Calculations on GaCr12N6 (space group R-3) with DFT (PBEsol) yield a magnetic moment of 0.00 μB per formula unit.
With DFT (r2SCAN), we obtain for Lu2Pt3Au3 (space group R-3m) a magnetic moment of 0.00 μB per formula unit.
Calculations on InAlMn₂ (space group P4/mmm) with r2SCAN+SOC (remark: another spin order may be lower) yield a magnetic moment of 6.87 μB per formula unit.
Calculations on SrCu2SiS4 (space group P3121) with DFT (r2SCAN) yield a magnetic moment of 0.00 μB per formula unit.
Calculations on Co₄I₃Br₉ (space group P1) with r2SCAN+rVV10 (remark: the magnetic order is undecided) yield a magnetic moment of 12.0 μB per formula unit.
Calculations on VMnAs (space group P4/nmm) with N12 yield a magnetic moment of 0.00 μB per formula unit.
With r2SCAN+U, we obtain for Fe₂BiSbO₈ (space group Imm2) a magnetic moment of 0.00 μB per formula unit.
Calculations on Mn₂Ta Laves phase with DFT (r2SCAN) yield a magnetic moment of 0.00 μB per formula unit.